Calculated properties

1. PbCdSn2Te2Se2 [Pmmm]: PET-MAD-S 1.6 (machine-learned potential) volume of the unit cell 235.4 Å³, number of atoms in the cell 8
2. Sn₂ZnCoO₆ [R3]: HISS unit cell volume (hexagonal axes) 336.2 Å³, number of atoms in the cell 30, volume per atom 11.21 Å³
3. Pa₂CsCl₈ [P1̄]: r²SCAN+rVV10 cell volume 348.8 Å³, number of formula units Z 1, volume per atom 31.71 Å³
4. Be₃MgC₄N₈ [I222]: PET-OMat-S (machine-learned potential) volume of the unit cell 338.8 Å³, number of formula units Z 2
5. Zn2Sn2As3Sb [C2]: DFT (LDA) volume of the conventional unit cell 420.4 Å³, number of formula units Z 2, volume per atom 26.27 Å³
6. NiSi [Pmmn]: optPBE-vdW volume of the unit cell 47.75 Å³, number of atoms in the cell 4
7. NbKO₃ [Amm2]: DFT (LDA) cell volume (10 atoms) 124.5 Å³
8. AuS [C2/m]: DFT (LDA) (remark: doubtful: it relaxed to a cell whose proportions differ from the given one's by over 8%) cell volume 151.9 Å³, number of formula units Z 4
9. Al₂PbC₂ [P3̄m1]: LAK unit cell volume (5 atoms) 73.00 Å³
10. BiSr₂SbO₄BrCl [Pm]: WC volume of the unit cell (Z = 1) 218.3 Å³, volume per atom 21.83 Å³
11. Pt2CoNiAl6 [Pm]: DFT-PBEsol unit-cell volume 146.8 Å³, number of formula units Z 1
12. Bi₂TiZr₃Sb₂ [P3m1]: r²SCAN+SOC conventional cell volume 199.4 Å³, number of formula units Z 1
13. CoIrCaSi₂ [I4̄m2]: DFT-PBEsol unit cell volume (Z = 2) 155.5 Å³, volume per atom 15.55 Å³
14. Cd₄Ag₄Ba₃ [Immm]: DFT (r2SCAN) cell volume V (Z = 2) 619.3 Å³
15. Co₈Nb₂TaTi [R3m]: DFT-PBEsol volume of the unit cell (hexagonal axes, 36 atoms) 434.0 Å³
16. ScClF2 [P4/mmm]: DFT (r2SCAN) volume of the unit cell (Z = 1) 80.76 Å³, volume per atom 20.19 Å³
17. Hf2Nb3BC4 [Cmcm]: DFT (r2SCAN) unit cell volume 472.4 Å³, number of atoms in the cell 40
18. α-quartz SiO2 [P3121]: WC volume of the unit cell 111.1 Å³, number of formula units Z 3
19. Mo₂TaO₆ [P4₂/mnm]: r²SCAN+rVV10 unit cell volume 206.3 Å³, number of atoms in the cell 18
20. VNaF₆ [Fm3̄m]: r²SCAN+U volume of the unit cell 532.5 Å³, number of atoms in the cell 32, volume per atom 16.64 Å³
21. Hf₃ZrC₂Sn₂ [P3m1]: DFT-PBEsol volume of the unit cell 136.9 Å³, number of atoms in the cell 8
22. Pt₈GeSi₃ [Pm]: DFT (LDA) cell volume V (12 atoms) 173.6 Å³, volume per atom 14.46 Å³
23. Cs2SnClI5 [I4mm]: revPBE cell volume V (18 atoms) 963.5 Å³
24. In₆Mg₅Sr [Cmmm]: DFT-PBEsol unit-cell volume 575.2 Å³, number of formula units Z 2, volume per atom 23.97 Å³